Electrons in Li2IrIn (space group F-43m) was studied in HSE06 with spin–orbit coupling, where its Seebeck coefficient (1e+18 cm⁻³ doping, 300 K) equals -4 μV/K, its Seebeck coefficient (1e+19 cm⁻³ doping, 300 K) equals -4 μV/K, its Seebeck coefficient (1e+20 cm⁻³ doping, 300 K) equals -4 μV/K and its Seebeck coefficient (1e+21 cm⁻³ doping, 300 K) equals -3 μV/K.

Within PBEsol, orthorhombic Be2Cd2SeTe3 (space group Amm2) is found to have a cell volume per atom of 26.2 A^3/atom.

Within r2SCAN+rVV10, Ti-Ta-O glass (cation ratio Ti:Ta = 79:21) (remark: a learned potential made the glass) is found to have a density d of 4.98 g/cm^3.

Within r2SCAN+U, triclinic Ni2As2O7 (space group P1) is found to have a net magnetization of 0.00 Bohr magnetons per atom.